Ba4InAs3Te (Pbam) by r2SCAN+rVV10 => unit cell volume (Z = 4) 1307 Å³
N (R-3c, rhombohedral) by rev-vdW-DF2 (remark: doubtful: two programs disagree under rev-vdW-DF2) => volume of the unit cell (hexagonal axes, 48 atoms) 978.0 Å³, volume per atom 20.38 Å³
Sc3S4 (Fd-3m, cubic) by r2SCAN => unit-cell volume 1233 Å³, number of atoms in the cell 56
Ta9S8 (P1, triclinic) by PET-OMat-S (machine-learned potential) => volume of the unit cell 307.8 Å³, number of atoms in the cell 17
ScAuGa (Pnma) by PET-MAD-S 1.6 (machine-learned potential) => volume of the conventional unit cell (12 atoms) 218.7 Å³, volume per atom 18.22 Å³
CaLaGaO4 (I4mm, tetragonal) by PBE => volume of the unit cell (14 atoms) 182.8 Å³, volume per atom 13.06 Å³
Ge3Si (R3m, rhombohedral) by PET-OMat-S (machine-learned potential) => volume of the unit cell (hexagonal axes) 274.5 Å³, number of formula units Z 3, volume per atom 22.87 Å³
Zn3STe2 (Cmc21, orthorhombic) by PET-OMAD-S (machine-learned potential) => conventional cell volume 592.9 Å³, number of formula units Z 4
U3GeN4 (P4/mmm, tetragonal) by r2SCAN => unit-cell volume 124.4 Å³, number of atoms in the cell 8
BaMn2Ge2 (I4/mmm, tetragonal) by PBE => unit cell volume (10 atoms) 215.7 Å³
Nb2Se (C2/m, monoclinic) by PBEsol => cell volume V (Z = 8) 435.0 Å³
HfTaCP (P-6m2) by PBEsol => cell volume V 111.0 Å³, number of atoms in the cell 8, volume per atom 13.88 Å³
PdAl2 (Fm-3m, cubic) by PBE => cell volume V 210.5 Å³, number of atoms in the cell 12
Y2Pd3Pt3Si (P1) by PET-MAD-S 1.6 (machine-learned potential) => volume of the conventional unit cell 158.8 Å³, number of atoms in the cell 9
MoRh6Ir2 (C2/m, monoclinic) by r2SCAN => conventional cell volume 251.8 Å³, number of formula units Z 2
Pb3CGe2 (P3m1) by PBE => cell volume V 172.0 Å³, number of formula units Z 1, volume per atom 28.67 Å³